First-principles data

r²SCAN+rVV10 run on B2 Ba1 Be1 O5 [C2, No. 5] finished: density = 3.96 g/cm³, energy above competing phases = 33 meV/atom, cohesive energy = 6.60 eV/atom
r²SCAN+rVV10 run on (0001)-oriented Al2 Li1 Pt2 Ra1 surface [P6_3/mmc, No. 194] finished: work function = 1.90 eV